Simulation summary

[OFR2] V₅W₃ (space group P4/mmm, no. 123): unit cell volume (Z = 1) = 112.1 Å³
[LDA] vacancy-ordered double perovskite K₂TiCl₆: unit cell volume (Z = 4) = 831.1 Å³
[r²SCAN] Ca₂IrPd₃Ga₄ (space group P-4m2, no. 115): unit cell volume (Z = 1) = 185.5 Å³
[SCAN+rVV10] CaMg₆Y (space group P4/mmm, no. 123): cell volume V = 206.7 Å³, number of atoms in the cell = 8
[r2SCAN+rVV10] SbTeSe (space group C2/m): conventional cell volume (12 atoms) = 365.9 Å³
[PET-OMAD-S (machine-learned potential)] SbZn₃ (space group Pm-3m, no. 221): unit cell volume = 71.87 Å³, number of formula units Z = 1
[r²SCAN] SrNi₄Sn₂ (space group I4/mcm, no. 140): unit cell volume = 474.3 Å³, number of atoms in the cell = 28, volume per atom = 16.94 Å³
[GGA-PBEsol] KBaSb (space group F-43m): unit cell volume (Z = 4) = 535.6 Å³
[r2SCAN+rVV10] RaHI (space group P4/nmm, no. 129): cell volume V = 184.7 Å³, number of formula units Z = 2
[r²SCAN] B19 WIr: cell volume V (Z = 2) = 59.80 Å³
[r2SCAN+rVV10] Cs₄AgCl₅ (space group C2, no. 5): unit cell volume (40 atoms) = 1281 Å³
[GGA-PBEsol] CuAlTe₂ (space group R-3m, no. 166): volume of the unit cell (hexagonal axes, 12 atoms) = 260.8 Å³, volume per atom = 21.73 Å³